B2 PdCu (Pm-3m) by WC => conventional cell volume (Z = 1) 25.96 Å³, volume per atom 12.98 Å³
YRuIn5 (P4/mmm) by DFT-HSE06 => conventional cell volume 159.6 Å³, number of atoms in the cell 7, volume per atom 22.80 Å³
Al1 Fe1 Mn1 (No. 123) by DFT-r2SCAN => conventional cell volume 79.38 Å³, number of atoms in the cell 6
ScNbSi2 (Pmn21) by PET-MAD-S 1.6 (machine-learned potential) => conventional cell volume (Z = 2) 131.0 Å³